First-principles data

Within PBEsol, BaCa3Zn2N2As2 (space group Pm) is found to have a unit cell volume (10 atoms) of 208.2 Å³.